First-principles data

At the HSE level, tetragonal Fe2VO4F in No. 141 shows a mean AM spin splitting at the HSE06 level of 0.139 eV. At the r²SCAN+rVV10 level, YMnTe3 in P21/m shows a maximum local magnetic moment of 4.35 μB, a spontaneous magnetization of 0.00 T, an absolute spin polarisation at the Fermi level of 0.00 % and an energy change from FM to the most stable non-FM ordering of -82 meV per magnetic atom.